Simulation summary

| compound | symmetry | system | theory | remark | magnetization M [μB/atom] |
|---|---|---|---|---|---|
| SrTeSe$_3$ | No. 19 | - | r2SCAN+rVV10 | - | 0.00 |
| NiCo$_2$Pt | No. 123 | - | optB88-vdW | - | 1.15 |
| CrGeO$_4$ | No. 109 | - | r2SCAN+U | - | 0.33 |
| Fe$_2$Pd$_3$Ni$_3$ | No. 6 | +1.5% biaxial strain parallel to (001) | AM05 | - | 1.05 |
| BaB$_6$ | No. 221 | - | r2SCAN | - | 0.00 |
| FeMn$_6$Pd | No. 25 | - | PBEsol | - | 0.01 |
| Ca$_2$FeRh$_2$ | No. 71 | - | r2SCAN | - | 0.00 |
| orthorhombic perovskite NaMnF$_3$ | - | - | vdW-DF3-opt2 | in its own antiferromagnetic order | 0.00 |
| V3CoRh2 | Cmmm | - | r2SCAN | - | 0.00 |
| UCu₂Ba₂Te₅ | C2/m | - | r2SCAN+rVV10 | - | 0.00 |
| Zn$_2$NiO$_4$ | No. 74 | - | r2SCAN | - | 0.01 |
| Sc$_2$CoNi$_2$ | No. 71 | - | r2SCAN | - | 0.00 |
| VPt2 | Cmcm | - | r2SCAN | - | 0.00 |
| KSrMn$_2$Br$_8$ | No. 147 | - | r2SCAN+U+rVV10 | - | 0.75 |
| MnIBr$_4$ | No. 15 | - | r2SCAN+U+rVV10 | - | 0.67 |
| Nb$_7$Ge$_3$ | No. 140 | - | r2SCAN | - | 0.00 |